DFT results

Tl3Bi3NpSe8 [R-3m] was studied in r2SCAN+rVV10, where its unit cell volume (hexagonal axes, Z = 3) equals 1396 Å³.

Cd3 O8 Sn5 [Cm, #8] was studied in rVV10, where its unit cell volume equals 588.4 Å³ and its number of formula units Z equals 2.

Mn1 O6 Pd2 Pt1 [Cmmm, #65] was studied in r2SCAN, where its unit cell volume (Z = 2) equals 224.7 Å³.

Al4 Co1 Ni1 Pt2 [I4mm, #107] was studied in PET-OMat-S (machine-learned potential), where its unit cell volume (16 atoms) equals 214.7 Å³.

MgTaAu6 [P4/mmm] was studied in BLYP, where its unit cell volume equals 154.4 Å³ and its number of atoms in the cell equals 8.

Within HSE06, Ag1 F1 [P6<sub>3</sub>/mmc, #194] (remark: doubtful: it relaxed to a cell whose proportions differ from the given one's by over 8%) is found to have a unit cell volume of 60.59 Å³, a number of formula units Z of 2 and a volume per atom of 15.15 Å³.

Within r2SCAN, NdSiBO5 [P31] is found to have a unit cell volume of 267.6 Å³ and a number of atoms in the cell of 24.

Within r2SCAN+rVV10, Bi32 Cu24 Eu1 La22 Th1 [I-4, #82] is found to have a unit cell volume of 4019 Å³, a number of atoms in the cell of 160 and a volume per atom of 25.12 Å³.